Computed values

## tetragonal FePt$_3$ in No. 139, +1.5% biaxial strain in the (001) plane
r2SCAN+rVV10 results
magnetization M: 1.08 μ_B/atom
measured: unstrained FePt3 (disordered, Fm-3m): saturation moment per atom = 1 μB (disordered by plastic deformation, 24.9 at.% Fe)

## tetragonal Ti$_2$NbCo in No. 123
DFT-r2SCAN results
magnetization M: 0.21 μ_B/atom

## tetragonal Ti$_8$Ta in No. 139
DFT-r2SCAN results
magnetization M: 0.00 μ_B/atom

## triclinic BaAg$_4$O$_3$ in No. 1
DFT-r2SCAN results
magnetization M: 0.00 μ_B/atom

## tetragonal AcNbO$_4$ in No. 82
r2SCAN+rVV10 results
magnetization M: 0.00 μ_B/atom

## InNi4 in Immm
DFT-r2SCAN results
magnetization M: 0.37 μ_B/atom

## FeRuAlSi in F-43m
DFT-r2SCAN results
magnetization M: 0.00 μ_B/atom

## tetragonal RbPu$_2$Cl$_5$ in No. 140
r2SCAN+U results
magnetization M: 1.50 μ_B/atom

## orthorhombic Y$_2$MoTe$_3$O$_{12}$ in No. 62
r2SCAN+rVV10 results
magnetization M: 0.00 μ_B/atom

## LiFe2F6 in P42nm
r2SCAN+U results
magnetization M: 0.00 μ_B/atom

## rhombohedral NiCrF$_6$ in No. 148
MGGAC results
magnetization M: 0.00 μ_B/atom

## tetragonal VPd$_2$Pt in No. 123, -1.6% biaxial strain in the (100) plane
HISS results
remark: doubtful: the cells may be in different spin or electronic states, so their differences needn't come from the stated change
magnetization M: 0.43 μ_B/atom

## orthorhombic MnPd$_2$ in No. 62
TM results
magnetization M: 0.00 μ_B/atom

## hexagonal Zr$_6$RuBi$_2$ in No. 189
DFT-r2SCAN results
magnetization M: 0.00 μ_B/atom

## monoclinic Mg$_{17}$TlAl$_{11}$ in No. 8
DFT-r2SCAN results
magnetization M: 0.00 μ_B/atom

## monoclinic CrCo$_3$P$_4$ in No. 6
DFT-r2SCAN results
magnetization M: 0.00 μ_B/atom